DFT results

## AsSeCl (P3m1), +3% biaxial strain in the (0001) plane, other dimensions held
DFT-LDA results
lowest zone-centre optic mode frequency (negative when imaginary): 103.7 cm⁻¹